Computed values

* Ca6VO8 (space group I4/mmm, No. 139): GW (G0W0 from r²SCAN) distance between the two spins' valence tops 2.67 eV, quasiparticle weight at valence top 0.71, quasiparticle weight at conduction bottom 0.70